{"formula": "GaMg2Ca5", "sg": "Pbam", "xc": "r²SCAN", "450 nm reflectance [%]": 60, "550 nm reflectance [%]": 70, "633 nm reflectance [%]": 69, "650 nm reflectance [%]": 70}
{"formula": "ZrTiAu2Ge4", "sg": "P4mm", "xc": "r²SCAN", "450 nm reflectance [%]": 55, "550 nm reflectance [%]": 61, "633 nm reflectance [%]": 60, "650 nm reflectance [%]": 60}
{"formula": "Hf3In", "sg": "I4/mmm", "xc": "r²SCAN", "450 nm reflectance [%]": 55, "550 nm reflectance [%]": 54, "633 nm reflectance [%]": 51, "650 nm reflectance [%]": 51}
{"formula": "GaNi5Sc12", "sg": "Immm", "xc": "r²SCAN", "450 nm reflectance [%]": 47, "550 nm reflectance [%]": 54, "633 nm reflectance [%]": 55, "650 nm reflectance [%]": 55}
{"formula": "Pt4Pd4Te", "sg": "I4/mmm", "xc": "r²SCAN", "450 nm reflectance [%]": 64, "550 nm reflectance [%]": 69, "633 nm reflectance [%]": 73, "650 nm reflectance [%]": 73}
{"formula": "Co4MoHf", "sg": "F-43m", "xc": "r²SCAN", "450 nm reflectance [%]": 59, "550 nm reflectance [%]": 58, "633 nm reflectance [%]": 61, "650 nm reflectance [%]": 61}
{"formula": "GaNi2Hf2", "sg": "P4/mbm", "xc": "r²SCAN", "450 nm reflectance [%]": 49, "550 nm reflectance [%]": 51, "633 nm reflectance [%]": 54, "650 nm reflectance [%]": 55}
{"formula": "quaternary Heusler AlCoFeV", "sg": "F-43m", "xc": "r²SCAN", "450 nm reflectance [%]": 62, "550 nm reflectance [%]": 58, "633 nm reflectance [%]": 55, "650 nm reflectance [%]": 55}
{"formula": "GaZnAuMg", "sg": "R3m", "xc": "r²SCAN", "450 nm reflectance [%]": 57, "550 nm reflectance [%]": 61, "633 nm reflectance [%]": 64, "650 nm reflectance [%]": 65}
{"formula": "Sc3Ge5", "sg": "Fdd2", "xc": "r²SCAN", "450 nm reflectance [%]": 54, "550 nm reflectance [%]": 55, "633 nm reflectance [%]": 55, "650 nm reflectance [%]": 55}
{"formula": "Ti2NbPd8", "sg": "C2/m", "xc": "r²SCAN", "450 nm reflectance [%]": 56, "550 nm reflectance [%]": 56, "633 nm reflectance [%]": 57, "650 nm reflectance [%]": 56}
{"formula": "GaCo2Ca", "sg": "P6_3/mmc", "xc": "r²SCAN", "450 nm reflectance [%]": 50, "550 nm reflectance [%]": 48, "633 nm reflectance [%]": 50, "650 nm reflectance [%]": 53}
{"formula": "YPt4Ga", "sg": "Cmcm", "xc": "r²SCAN", "450 nm reflectance [%]": 55, "550 nm reflectance [%]": 60, "633 nm reflectance [%]": 61, "650 nm reflectance [%]": 61}
{"formula": "AlZnScY", "sg": "F-43m", "xc": "r²SCAN", "450 nm reflectance [%]": 51, "550 nm reflectance [%]": 55, "633 nm reflectance [%]": 57, "650 nm reflectance [%]": 57}
{"formula": "Zn2Ir3Mg3B", "sg": "P-62m", "xc": "r²SCAN", "450 nm reflectance [%]": 47, "550 nm reflectance [%]": 48, "633 nm reflectance [%]": 48, "650 nm reflectance [%]": 47}
{"formula": "SnCu2Ca2", "sg": "C2/c", "xc": "r²SCAN", "450 nm reflectance [%]": 53, "550 nm reflectance [%]": 60, "633 nm reflectance [%]": 60, "650 nm reflectance [%]": 60}